Simulation summary

We ran r2SCAN+U+rVV10 on Cs3Mn2Br7 (I4/mmm) and found that its mean Bader basin volume V_Bader of Cs is 38.0 Å^3, its mean Bader basin volume V_Bader of Mn is 12.2 Å^3 and its mean Bader basin volume V_Bader of Br is 37.3 Å^3.
When LiNpRbSe3 (P2_1/m) is calculated with HSE06, the computed minimum direct energy gap is 2.13 eV.